Calculated properties

| formula | symmetry | functional | result |
|---|---|---|---|
| ordered Hf0.8Zr0.2C | I4/m | r²SCAN | mean Bader effective charge QB of Hf 2.06 e; mean Bader effective charge QB of Zr 2.01 e; mean Bader effective charge QB of C -2.05 e |
| SnCa4Te5 | I4/mmm | r2SCAN+rVV10 shifted to the HSE06 gap | long-wavelength refractive index 3.26; electronic dielectric constant 10.7; birefringence in the long-wavelength limit 0.706; birefringence at 589 nm 1.311; absorption threshold for vertical transitions at α = 1 μm⁻¹ 1.01 eV |
| Sr4Th3ZrN8 | R-3m | r2SCAN + spin-orbit coupling | VB spin splitting 0.00 meV; valence-band spin-splitting strength αv 0.00 eV Å; conduction-electron spin splitting 0.00 meV; spin-splitting strength α in the conduction band 0.00 eV Å |
| P3121 Te(10-10) on P63/mmc MoTe2(0001) | - | r2SCAN+rVV10 with HSE06 band edges | barrier height for holes going from the film to the substrate 0.47 eV; barrier height for electrons going from the substrate to the film -0.33 eV |